crystal & symmetry & method & volume of the unit cell [Å³] & number of formula units Z \\
\hline
RuSi2 & Fm-3m & PBE & 182.9 & 4 \\